DFT results

Compound & Space group & Method & ε$_∞$ & Ionic part of the relative permittivity & Refraction index & Refractive index anisotropy (Δn) & sub-bandgap reflectance & Clamped-ion polarisability [Å³ per formula unit] \\
\hline
Ba$_3$Sn$_2$S$_7$ & No. 14 & r2SCAN and r2SCAN+rVV10 & 4.88 & 7.40 & 2.21 & 0.032 & 0.142 & 46.5 \\